crystal; space group; theory; result
InCdPdPt; Pmmm, orthorhombic; PBEsol; "cell volume V 67.45 Å³; number of atoms in the cell 4"
Zn2Cu7; P-62m, hexagonal; MACE-MPA-0 (machine-learned potential); "cell volume 112.9 Å³; number of atoms in the cell 9"
β-quartz GeO2; -; MACE-MPA-0 (machine-learned potential); "unit cell volume (9 atoms) 150.9 Å³; volume per atom 16.76 Å³"
Zr2La2O7; Fd-3m, cubic; RPBE; "unit-cell volume 1309 Å³; number of atoms in the cell 88"
LaYAg2Te4; P21; LDA; "unit cell volume 466.1 Å³; number of atoms in the cell 16; volume per atom 29.13 Å³"
InMn3C; Pm-3m, cubic; PBEsol; "unit-cell volume (5 atoms) 57.52 Å³; volume per atom 11.50 Å³"
ZrLa2CaSe6; P-31m, trigonal; r²SCAN; "unit-cell volume (Z = 1) 331.9 Å³; volume per atom 33.19 Å³"
IrCoHf2; Fm-3m, cubic; r²SCAN; "volume of the unit cell (16 atoms) 269.0 Å³; volume per atom 16.81 Å³"
GaPd2La; R-3m, rhombohedral; optB86b-vdW; "unit cell volume (hexagonal axes, Z = 3) 245.1 Å³; volume per atom 20.43 Å³"
NiCo2RuSi8; P4/mmm, tetragonal; PBE; "volume of the unit cell 161.6 Å³; number of formula units Z 1"
SnBeF4; Pmn21, orthorhombic; PBEsol; unit-cell volume (Z = 2) 173.0 Å³
stishovite (SiO2); P42/mnm; r²SCAN; "cell volume V 46.78 Å³; number of formula units Z 2"
Al2Ga5NAs6; R3m, rhombohedral; PET-OMAD-S+D3(BJ) (machine-learned potential); unit-cell volume (hexagonal axes, 42 atoms) 859.5 Å³
Zn4Ag4Cu; I4/mmm, tetragonal; HISS; "unit-cell volume 280.1 Å³; number of formula units Z 2"
MgFeGe2O6; R3; HSE06; "unit-cell volume (hexagonal axes) 296.7 Å³; number of atoms in the cell 30; volume per atom 9.890 Å³"
PtCu2P2; P-1; r²SCAN+rVV10; "unit cell volume 989.8 Å³; number of atoms in the cell 70; volume per atom 14.14 Å³"
TaNbIn2Se4; P-6m2; MACE-MPA-0 (machine-learned potential); "unit cell volume 388.5 Å³; number of formula units Z 2"
Al4B3P7; Imm2, orthorhombic; PBEsol; "volume of the conventional unit cell 454.8 Å³; number of formula units Z 2; volume per atom 16.24 Å³"
SbBO3; P-1, triclinic; r²SCAN+rVV10; "unit cell volume 129.8 Å³; number of atoms in the cell 10; volume per atom 12.98 Å³"
Al4As3N; P-43m; GFN1-xTB (tight binding); conventional cell volume (8 atoms) 151.1 Å³
MgCu2WN4; I-42m; PBEsol; "conventional cell volume (Z = 2) 189.3 Å³; volume per atom 11.83 Å³"
NaNiHP2O7; P-1; r²SCAN+U; unit-cell volume (Z = 2) 253.4 Å³
BiInNb3; P4mm, tetragonal; r²SCAN+rVV10; unit cell volume (Z = 2) 211.8 Å³
PdRuGe; P4/nmm, tetragonal; PBEsol; unit cell volume (Z = 2) 90.19 Å³